Computed values

Compound; Symmetry; Functional; Result
trigonal Ti3N; P-31c; r²SCAN; "unit-cell volume (16 atoms) 220.6 Å³; volume per atom 13.79 Å³"
monoclinic Sn3Ge; C2/m; PET-MAD-S 1.6 (machine-learned potential); "conventional cell volume 517.1 Å³; number of atoms in the cell 16; volume per atom 32.32 Å³"
cubic perovskite SnPbO3; -; GGA-PBE; "unit cell volume 69.75 Å³; number of formula units Z 1"
monoclinic Ti3Fe2O8; C2/m; GGA-PBEsol; "conventional cell volume 275.0 Å³; number of formula units Z 2"
triclinic C20H18CdN2O10; P-1; r²SCAN+rVV10; "volume of the unit cell 492.7 Å³; number of atoms in the cell 51"
triclinic GaAl3Mg2S4Se4; P1; r²SCAN; "cell volume V 334.5 Å³; number of formula units Z 1"
trigonal MnZnS2; P3m1; HSE06+D3; "unit cell volume 80.96 Å³; number of formula units Z 1"
Sr2MgPd2Zn; Ibam; r²SCAN; "volume of the conventional unit cell 587.3 Å³; number of atoms in the cell 24; volume per atom 24.47 Å³"